perovskite GdTiO3, (001) surface, thickness t = 10.7 Å | PBEsol+DMFT | electronic heat capacity coefficient 16.880 mJ/(mol K²)
TaTi2N3 (P31m) | PBEsol+DMFT | electronic heat capacity coefficient 12.642 mJ/(mol K²)
Ti3Rh (Cmcm), (001) surface, thickness t = 4.4 Å | PBEsol+DMFT | electronic heat capacity coefficient 18.232 mJ/(mol K²)
Sr2Ag2CuO2Se2 (I4/mmm) | PBEsol+DMFT | electronic heat capacity coefficient 7.776 mJ/(mol K²)
Fe2NiZnC (P4/mmm) | PBEsol+DMFT | electronic heat capacity coefficient 69.85 mJ/(mol K²)
Ti4NbCo (P4/mmm), strained +6.75% in shear between [001] and [100] | PBEsol+DMFT | electronic heat capacity coefficient 20.718 mJ/(mol K²)
Zr4CuPdAs6 (I-42m) | PBEsol+DMFT | electronic heat capacity coefficient 11.04 mJ/(mol K²)
YTiAl4 (F-43m), constrained to the YScAl4 lattice | PBEsol+DMFT | electronic heat capacity coefficient 7.218 mJ/(mol K²)
Pd4AuIn (C2/m), under 9 GPa | PBEsol+DMFT | electronic heat capacity coefficient 4.500 mJ/(mol K²)
VRu, (110)-oriented film, roughly 8 angstroms thick | PBEsol+DMFT | electronic heat capacity coefficient 6.460 mJ/(mol K²)
ZrPdGe (Pnma) | PBEsol+DMFT | electronic heat capacity coefficient 0.381 mJ/(mol K²)
Al2Co3 (R-3m) | PBEsol+DMFT | electronic heat capacity coefficient 55.80 mJ/(mol K²)
ZrVN2 (Pmma) | PBEsol+DMFT | electronic heat capacity coefficient 14.748 mJ/(mol K²)
Co4CuAgAl4 (Pm) | PBEsol+DMFT | electronic heat capacity coefficient 38.10 mJ/(mol K²)
Co3Pd2 (P4/mmm), constrained to the Co3Ni2 lattice | PBEsol+DMFT | electronic heat capacity coefficient 72.35 mJ/(mol K²)
VIrGa (P-62m) | PBEsol+DMFT | electronic heat capacity coefficient 5.226 mJ/(mol K²)
RhZn (Pm-3m) | PBEsol+DMFT | electronic heat capacity coefficient 2.514 mJ/(mol K²)
MgNbRuAl (F-43m), (110) surface, thickness t = 4.4 Å | PBEsol+DMFT | electronic heat capacity coefficient 14.276 mJ/(mol K²)
YRhSb (F-43m) | PBEsol+DMFT | electronic heat capacity coefficient 7.677 mJ/(mol K²)
CoNiGa2 (P4/mmm) | PBEsol+DMFT | electronic heat capacity coefficient 11.980 mJ/(mol K²)
Mo (Fd-3m) | PBEsol+DMFT | electronic heat capacity coefficient 4.813 mJ/(mol K²); vs measured: Mo (Im-3m): Sommerfeld coefficient = 1.83 mJ/(mol K²)
MoNO5 (C2/c), under 4 GPa | PBEsol+DMFT | electronic heat capacity coefficient 17.206 mJ/(mol K²)
Sc5CoAg4 (P4/mmm) | PBEsol+DMFT | electronic heat capacity coefficient 23.90 mJ/(mol K²)
Ni5LiP (P4/mmm), uniaxial strain ε = +3% along [110] | PBEsol+DMFT | electronic heat capacity coefficient 30.359 mJ/(mol K²)